DFT results

* Eu3FeO6 in Cmc21: r²SCAN+U saturation magnetisation μ_0M_s 1.07 T